Simulation summary

r²SCAN gives Mg₄ZnSn₃ (P4/mmm) a Zn 3d PDOS at EF (states/eV/Zn atom) of 0.005, a Sn 5s PDOS at EF (states/eV/Sn atom) of 0.073 and a Sn 5p PDOS at EF (states/eV/Sn atom) of 0.44.
r2SCAN+U+rVV10 predicts that MnHfBr₆ (P3̄1c) (calculated at 300 K) has a force from third-order IFCs as % of that from second-order IFCs at classical thermal displacements of 21, a percentage share of four-phonon interactions in the scattering of heat-conducting phonons of 12 and a wave-like tunneling share of κL in percent of 12.
r²SCAN gives BaRh₂Sn (R3̄m) a nearest-neighbour bond length d(Rh–Sn) of 2.67 Å and a nearest-neighbour bond length d(Ba–Rh) of 3.15 Å.
r²SCAN predicts that SrMgIr₂Ga₂ (P3̄m1) has a plasma energy ħω_p of 4.12 eV, a Fermi velocity vF (rms) of 6.14 ×10⁵ m/s, a product of electrical resistivity ρ and carrier mean free path λ of 18.5 ×10⁻¹⁶ Ω m², a plasma frequency along the direction where it is lowest of 1.90 eV, an ωp,max of 4.87 eV and a ρλ product along the best axis of 13.7 ×10⁻¹⁶ Ω m².